Computed values

We ran r2SCAN+SOC on Ti2PtCuAl2 (No. 187) and found that its cell volume (Z = 1) is 89.56 Å³.

When BaSrSn (No. 216) is calculated with DFT-PBEsol, the cell volume (12 atoms) is 535.3 Å³ and the volume per atom is 44.61 Å³.

We ran MACE-MPA-0 (machine-learned potential) on Ti3Sn (No. 223) and found that its cell volume is 142.9 Å³ and its number of formula units Z is 2.

When Co3Al3Cr2O12 (No. 146) is calculated with r2SCAN+U, the cell volume (hexagonal axes, 120 atoms) is 1056 Å³.